Calculated properties

## titanium dioxide (TiO$_{2}$) (C2/m)
DFT-PBEsol results
total spin moment: 0.00 μB per formula unit

## HfN$_{4}$W$_{2}$ (Pnnm)
DFT-r2SCAN results
magnetic moment: 0.00 μB/formula unit

## AsBBe$_{8}$S$_{6}$Se$_{2}$ (P3m1)
DFT-r2SCAN results
total magnetic moment: 0.00 μB per formula unit

## GaNaO$_{4}$Sn (Pnma)
DFT-r2SCAN results
total magnetic moment per formula unit: 0.00 μB

## CsO$_{3}$Sb (R-3)
r2SCAN+rVV10 results
magnetic moment: 0.00 μB/formula unit

## C$_{6}$CoCs$_{2}$LiN$_{6}$ (Fm-3m)
DFT-r2SCAN results
total magnetic moment per formula unit: 0.00 μ_B

## Cl$_{8}$CuMn$_{3}$ (C2/m)
r2SCAN+U+rVV10 results
magnetic moment per formula unit: 14.00 μB

## O$_{16}$PbSi$_{4}$Zr$_{3}$ (I-42d)
r2SCAN+rVV10 results
magnetic moment: 0.00 μB per formula unit

## LaV2F11 (I4/mcm)
PBE+U results
remark: another spin order may be lower
net magnetic moment: 2.00 μB per formula unit

## Co$_{2}$H$_{3}$O$_{7}$Tc (R-3)
r2SCAN+U+rVV10 results
remark: the magnetic order is undecided
net moment: 3.00 μB/formula unit

## nickel stannate (NiSnO$_{3}$) (R-3)
PBEsol+U results
magnetic moment: 0.00 μB/formula unit

## B$_{2}$NiV (Pnma)
DFT-r2SCAN results
total magnetic moment per formula unit: 0.00 μ_B